DFT results

| Formula | Space group | Case | Method | Isomeric shift of iridium referred to Ir metal [mm/s] |
|---|---|---|---|---|
| Au₂IrCa₆ | P2₁/c, #14 | 193Ir Mössbauer spectrum | r2SCAN | 3.21 |
| Sn₄Ir₂La₃ | C2/m, #12 | 193Ir Mössbauer spectrum | r2SCAN | -0.55 |